Computed values

Ca2PI (space group No. 166) | r2SCAN+rVV10 | ω_max: 339 cm⁻¹ | highest Γ-point LO phonon wavenumber: 339 cm⁻¹ | mean vibrational frequency: 161 cm⁻¹ | Debye temperature ΘD based on the mean phonon frequency ⟨ω⟩: 310 K | widest gap in the phonon density of states: 18 cm⁻¹ | zero-point vibrational energy: 30.0 meV per atom
Pt4GeTe5 (space group No. 166), (11-20) in-plane biaxial strain of -2.4% | r2SCAN | N(E) within ~0.2 eV of EF: 0.458 states/eV per atom | strain energy: 13.90 meV per atom | mean biaxial stress (tension positive): -4.304 GPa
hexagonal LaCl3, 600 K | r2SCAN+rVV10 | lattice thermal conductivity along the a axis: 1.2 W/(m·K) | b-axis lattice thermal conductivity: 1.2 W/(m·K) | c-axis lattice thermal conductivity: 1.9 W/(m·K)
BeAg2SnS4 (space group I-4) | r2SCAN | lowest Γ-point phonon frequency excluding acoustic modes (imaginary reported as negative): 36.05 cm⁻¹ | average high-frequency dielectric constant: 6.662 | n∞ (orientational average): 2.581